Computed values

| Compound | Space group | Case | Theory | Result |
|---|---|---|---|---|
| Zr5Al2Sb | Fmmm | neutral Zr vacancy (14-fold site), 32-atom cell | LDA | density of states within about 0.4 eV of the Fermi level 1.061 states/eV per atom |
| VZn7 | Fm-3m | - | PBEsol | density of states within about 0.4 eV of the Fermi level 0.446 states/eV per atom |
| TiCrIrZn | F-43m | spins parallel | OFR2 | density of states within about 0.4 eV of the Fermi level 0.367 states/eV per atom; spin polarisation near the Fermi level -32.34 %; largest spin moment on one atom 3.041 μB |
| LiZrCoPb | P4222 | - | HSE06 | density of states within about 0.4 eV of the Fermi level 0.333 states/eV per atom; spin polarisation near the Fermi level 4.52 %; largest spin moment on one atom 1.815 μB |
| HfNi2Si2 | I4/mmm | silver incorporated on the nickel sublattice (Ag_{Ni}), 1 in 10 | HSE06 | density of states within about 0.4 eV of the Fermi level 0.329 states/eV per atom |
| titanium aluminum carbide 312 MAX phase | - | +3% shear strain between [1-100] and [0001] | r²SCAN+D3(BJ) | density of states within about 0.4 eV of the Fermi level 0.295 states/eV per atom; energy relative to the unstrained cell 4.726 meV/atom; shear stress 4.045 GPa |
| Sn2Sb3O10 | C2/m | - | PBEsol | density of states within about 0.4 eV of the Fermi level 0.193 states/eV per atom |
| ordered NiSn1.25Ge0.75 | P-43m | +2.4% uniaxial strain along [001], other dimensions held | PBEsol | density of states within about 0.4 eV of the Fermi level 0.396 states/eV per atom; energy relative to the unstrained cell 5.198 meV/atom; uniaxial stress, positive in tension 3.844 GPa |
| Co8BC3 | C2/m | no spin | SCAN+rVV10 | density of states within about 0.4 eV of the Fermi level 1.005 states/eV per atom |
| MnN2Se2 | C2/m | spins up-up-down | PBEsol+SOC | density of states within about 0.4 eV of the Fermi level 0.325 states/eV per atom; largest spin moment on one atom 2.759 μB; largest orbital moment on one atom, in size 0.035 μB |
| MnFe15 | Pm-3m | - | AM05 | density of states within about 0.4 eV of the Fermi level 1.009 states/eV per atom; spin polarisation near the Fermi level 37.34 %; largest spin moment on one atom 2.375 μB |
| Ta6CrOsRu4 | Immm | - | PBEsol | density of states within about 0.4 eV of the Fermi level 0.877 states/eV per atom |
| Ba2MgAg3Sn4 | P-4m2 | neutral magnesium antisite on the silver site (Mg_{Ag}) (5-fold site), 30-atom cell | HSEsol | density of states within about 0.4 eV of the Fermi level 0.361 states/eV per atom |
| CGe11Si2 | R3m | - | GFN1-xTB (tight binding) | density of states within about 0.4 eV of the Fermi level 0.116 states/eV per atom |
| VW3S4Se4 | Imm2 | - | HSE06+D3(BJ) | density of states within about 0.4 eV of the Fermi level 0.178 states/eV per atom |
| Pt5Cd | Cmmm | - | MS-PBEl | density of states within about 0.4 eV of the Fermi level 0.879 states/eV per atom |